Simulation summary

Compound; Symmetry; Case; Functional; Remark; Result
lithium gadolinium copper oxide (LiGd4CuO8); #65; -; r²SCAN; -; enthalpy of formation -3.0 eV atom⁻¹
chromium niobium oxide (CrNbO4); #109; -; r2SCAN+U; without LO-TO splitting; highest Γ-point phonon frequency 828 cm^-1
amorphous Hf0.8In0.2O1.9 on GaN; -; -; r2SCAN with hybrid band edges; "a learned potential made the glass; this method failed a lab check: barrier for electrons"; electron barrier height 0.643 eV
hafnium molybdenum vanadium carbide (HfMo2VC4); #123; -; PET-MAD-S 1.6 (machine-learned potential); -; "elastic stiffness c44 89.30 GPa; Poisson's ratio (Voigt–Reuss–Hill average) 0.313; isotropic aggregate VP 6.922 km/s; aggregate shear-wave velocity VS 3.613 km/s; Debye temperature derived from elastic moduli 550.1 K"
interfacial nitrogen impurity on silicon lattice sites, epitaxial CoSi2(111) on Si(111), type A; -; 1.95×10¹⁴ atoms/cm²; HSE; "another sort of site lies lower; an idealized interface; the same calculation in r2SCAN failed its lab check"; electron barrier change due to interface doping, ΦBn(doped) − ΦBn(clean) 0.23 eV
LaFe2Ge2; I4/mmm; +1.6% uniaxial strain along [100], other dimensions held; MACE-MPA-0 (machine-learned potential); -; wavenumber of the lowest-lying optical phonon at the Brillouin zone centre (negative if imaginary) 78.96 cm^-1
Ta4Pt intermetallic; #87; neutral V_Pt, 25-atom supercell, Ta-rich conditions; r2SCAN+rVV10+SOC; -; ΔEf 2.6 eV
SrB2S4; R-3; electrons; HSE06 + spin-orbit coupling; -; "peak τ-scaled power factor σS²/τ at room temperature 17 ×10¹⁰ W/(m K² s); peak τ-scaled power factor σS²/τ at 600 K 25 ×10¹⁰ W/(m K² s); peak τ-scaled power factor σS²/τ at 900 K 27 ×10¹⁰ W/(m K² s)"